- BaAg4As3 (space group P4/mmm): DFT (r2SCAN) electric field gradient (EFG) Vzz at barium nuclei 0.40 ×10²¹ V/m², ηQ(Ba) 0.00, unsigned quadrupole coupling constant (QCC) of Ba 2.31 MHz, highest nuclear quadrupole resonance frequency of barium 1.16 MHz, electric field gradient (EFG) Vzz at silver nuclei 2.52 ×10²¹ V/m², ηQ(Ag) 0.53
- Cs2Pb2S3 (cesium lead sulfide) (space group P21/c): r2SCAN+rVV10 shifted to the HSE06 gap theoretical optical absorption onset relative to Eg 0.67 eV, direct absorption onset at α = 10 μm⁻¹ 2.70 eV, direct-transition absorption coefficient α(589 nm) 0.00 per μm, ideal solar cell efficiency for a 0.5 μm thick absorber with direct absorption only 10.6 %
- Ba2Zn2OSe2F2 (space group I4/mmm): hybrid DFT (HSE06) min. optical phonon freq. at Γ (imag. as negative) 38.70 cm⁻¹
- Ba2MgSi2O7 (space group P-421m), N on O's site, site 2c at 0 0.5 0.86: r2SCAN with HSE06 band edges unpaired-electron count n_unp at a net charge of +1 2, unpaired-electron count n_unp at a net charge of 0 1, unpaired-electron count n_unp at a net charge of -1 0.00
- Rb3Pb2USe6 (rubidium lead uranium selenide) (space group C2/m): r2SCAN+rVV10 electron DOS mass mde 10 m0, electron effective density of states (Nc) at 300 K 8.1e+20 cm⁻³, energy offset of the next same-spin conduction band 0.00 eV, hole mass 1.1 m0, density of states effective mass of holes 2.5 m0, 300 K effective density of valence-band states NV 9.6e+19 cm⁻³
- (0001)-oriented KCdZn2(BO3)2F surface (space group P-31c): r2SCAN+rVV10 γ_surf 0.51 J/m²
- Ba2InGe3 (space group Cm): DFT (r2SCAN) real part of the dielectric constant at a wavelength of 633 nm 9.1, ε″(633 nm) 14
- RbPb2NpCl8 (rubidium lead neptunium chloride) (space group P2/m): r2SCAN+U mean atomic volume 33.9 A^3/atom
- Ca-Ag compound CaAg3 (space group R-3m): DFT (r2SCAN) density of states at the Fermi energy 0.33 per eV per atom
- Ca2NpS4 (calcium neptunium sulfide) (space group Pbam): DFT (r2SCAN) electron effective mass me* along the c direction 5.1 m0, a-axis electron effective mass 16 m0, electron effective mass me* along the b direction 20 m0
- GdPtSn (space group P-62m): DFT (r2SCAN) Bader partial charge averaged over Gd sites 1.61 e, Bader partial charge averaged over Pt sites -1.67 e, Bader partial charge averaged over Sn sites 0.06 e
- CdZn4Se5 (cadmium zinc selenide) (space group R3m): hybrid DFT (HSE06) mean atomic volume 24.3 A^3/atom
- CdGaAlSe4 (space group I-4): hybrid DFT (HSE06) theoretical Eg 2.67 eV
- CrTiTaO6 (chromium titanium tantalum oxide) (space group P42nm): hybrid DFT (HSE06) theoretical Eg 3.57 eV
- Ta-Cr-Fe-Co compound Ta6Cr2FeCo3 (space group Immm): DFT (r2SCAN) min. optical phonon freq. at Γ (imag. as negative) 99.37 cm⁻¹
- Na2BiSnBr8 (sodium bismuth tin bromide) (space group P2/m): r2SCAN+rVV10 magnetic moment per atom 0.00 Bohr magnetons per atom